Computed values

| Compound | Space group | System | Method | Wavenumber below which modes carry 50% of the heat in a polycrystal with 100 nm grains [cm-1] | Wavenumber below which modes carry 90% of the heat in a polycrystal with 100 nm grains [cm-1] |
|---|---|---|---|---|---|
| KIn(CO₃)₂ | R3̄ | at 300 K | DFT (r2SCAN) | 65 | 147 |